Calculated properties

r²SCAN+rVV10 gives Th3Pd5 (P-62m, #189) a volume of the unit cell (Z = 1) of 172.6 Å³.

r2SCAN predicts that lithium thiophosphate (Li3PS4) (P-43m, #215) has a conventional cell volume (Z = 1) of 212.4 Å³.

r2SCAN predicts that NaYPd6O8 (Pm-3) has a unit cell volume of 190.6 Å³ and a number of formula units Z of 1.

PET-OMat-S (machine-learned potential) gives Cr3Co (Pm-3n, #223) a cell volume of 89.92 Å³ and a number of atoms in the cell of 8.

r2SCAN predicts that Sc4MoAl3 (I4/mmm) has a volume of the unit cell (Z = 2) of 305.3 Å³.

r²SCAN+rVV10 predicts that scandium chloride (ScCl3) (C2/m, #12) has a cell volume V of 411.7 Å³ and a number of atoms in the cell of 16.

LDA predicts that chromium dioxide (CrO2) (R3m, #160) has a unit cell volume (hexagonal axes) of 82.42 Å³ and a number of atoms in the cell of 9.

r2SCAN gives Eu4Be3Si5 (P-6m2, #187) a cell volume V of 238.4 Å³ and a number of formula units Z of 1.

r²SCAN+rVV10 gives Rb2Pt3Se4 (Fddd, #70) a unit cell volume of 1917 Å³ and a number of atoms in the cell of 72.

PBE predicts that Ti2GaAl (P4/mmm, #123) has a cell volume of 63.91 Å³, a number of formula units Z of 1 and a volume per atom of 15.98 Å³.

r²SCAN+D3(BJ) gives tetragonal Sr2ZnMoO6 a cell volume (20 atoms) of 245.6 Å³.

PBEsol gives ZnSc2SeS3 (Cm, #8) a unit cell volume of 348.5 Å³ and a number of atoms in the cell of 14.

r2SCAN gives CaPtCu4 (P-6m2, #187) a cell volume of 92.16 Å³ and a number of formula units Z of 1.

PBE gives wurtzite aluminum nitride a unit cell volume (Z = 2) of 42.49 Å³ and a volume per atom of 10.62 Å³.

r2SCAN predicts that Ca4SnBi4 (P3m1, #156) has a unit cell volume (Z = 8) of 2430 Å³.

r2SCAN predicts that Lu2Zr2N (P-3m1) has a volume of the unit cell of 104.9 Å³ and a number of atoms in the cell of 5.

r²SCAN+U gives copper pyrovanadate (Cu2V2O7) (P-1, #2) a conventional cell volume of 268.4 Å³ and a number of atoms in the cell of 22.

r2SCAN predicts that Al2Cu2S2TeSe (Cm, #8) has a unit cell volume of 313.5 Å³ and a number of formula units Z of 2.

PBEsol predicts that YScGaN3 (I4mm, #107) has a volume of the unit cell (12 atoms) of 144.5 Å³.

r2SCAN predicts that Hf3WN6 (R-3, #148) has a unit cell volume (hexagonal axes, 60 atoms) of 735.0 Å³ and a volume per atom of 12.25 Å³.

PBEsol gives HfTiSe4 (Pc, #7) a unit cell volume of 250.8 Å³ and a number of formula units Z of 2.

r²SCAN+rVV10 gives Sr3CuFe2O6 (P4/mmm, #123) a cell volume V (12 atoms) of 160.8 Å³ and a volume per atom of 13.40 Å³.

r2SCAN gives MgAu6In (I4/mmm, #139) a conventional cell volume (16 atoms) of 290.7 Å³ and a volume per atom of 18.17 Å³.

r2SCAN gives Ni2Pd3 (R-3m, #166) a cell volume (hexagonal axes, 15 atoms) of 203.4 Å³.

LDA predicts that vacancy-ordered double perovskite rubidium hexachlorotellurate (Fm-3m, #225) has a cell volume V (Z = 4) of 957.7 Å³ and a volume per atom of 26.60 Å³.

r²SCAN+U gives ZnMnSiO4 (Cmcm) a volume of the conventional unit cell of 306.9 Å³ and a number of atoms in the cell of 28.

r²SCAN+D3(BJ) gives C10H10F4N2Zn (P21/c, #14) a unit cell volume (Z = 4) of 1015 Å³.

PET-OMAD-S (machine-learned potential) gives thallium bismuth sulfide (TlBiS2) (R-3m, #166) a unit cell volume (hexagonal axes) of 312.6 Å³ and a number of atoms in the cell of 12.

r2SCAN gives Lu2S (P63mc, #186) a volume of the conventional unit cell of 140.4 Å³, a number of atoms in the cell of 6 and a volume per atom of 23.40 Å³.

r2SCAN predicts that Ca12Y18ZnGe18 (R-3m, #166) has a unit cell volume (hexagonal axes) of 3762 Å³ and a number of formula units Z of 3.

r2SCAN gives SnGeSi (P3m1, #156) a conventional cell volume (12 atoms) of 308.2 Å³.

PBE predicts that WNbC2 (R-3m, #166) has a unit cell volume (hexagonal axes) of 261.2 Å³ and a number of formula units Z of 6.